DFT results

r²SCAN gives Li2AgP (P63/mmc) a unit cell volume of 124.5 Å³, a number of atoms in the cell of 8 and a volume per atom of 15.56 Å³.
r²SCAN gives lanthanum ruthenium arsenide (LaRuAs$_2$) (I4/mmm, No. 139) a unit cell volume (16 atoms) of 345.0 Å³ and a volume per atom of 21.56 Å³.
GGA-PBEsol predicts that LiIr (P-6m2) has a unit cell volume (2 atoms) of 26.50 Å³.
LDA predicts that scandium gallium nitride (Sc$_2$GaN$_3$) (P$\bar{3}$m1, No. 164) has a unit cell volume (6 atoms) of 62.00 Å³.